Computed values

| crystal | symmetry | case | method | lattice thermal conductivity within one 100 nm grain (a) [W/(m K)] | lattice thermal conductivity within one 100 nm grain (b) [W/(m K)] | lattice thermal conductivity within one 100 nm grain (c) [W/(m K)] |
|---|---|---|---|---|---|---|
| YAlWO₆ | P-31c | 600 K | r²SCAN | 3.0 | 3.0 | 2.3 |